According to r2SCAN+rVV10, TaGa₃Ca₃Si₂O₁₄ (No. 150) has a unit-cell volume (Z = 1) of 279.9 Å³ and a volume per atom of 12.17 Å³. According to PET-MAD-S 1.6 (machine-learned potential), Cd₂MgSSe₂ (No. 71) has a unit-cell volume of 255.6 Å³, a number of atoms in the cell of 12 and a volume per atom of 21.30 Å³.